[r²SCAN] Cu₂LaZn [P6₃/mmc, No. 194]: unscreened plasma energy of free electrons = 4.83 eV, least unscreened plasma energy over polarisations = 3.10 eV, lowest plasmon = 11.92 eV, plasmonic quality −ε1/ε2 at 633 nm = 0.81, sunlight absorbed by an opaque piece = 36 %, daylight through a 10 nm film = 33 %
[r²SCAN] Sc3HfPt4 [Pmmm]: unscreened plasma energy of free electrons = 5.81 eV, least unscreened plasma energy over polarisations = 5.01 eV, lowest plasmon = 2.60 eV, width of clear window above plasmon = 0.00 eV, plasmonic quality −ε1/ε2 at 633 nm = 0.89, sunlight absorbed by an opaque piece = 35 %